Computed values

Within r²SCAN+rVV10 shifted to the HSE06 gap, Ag2 Br6 Pb1 Sr1 (#148) is found to have a refractive index at 589 nm (across c) of 2.08 and a refractive index at 589 nm (along c) of 2.12.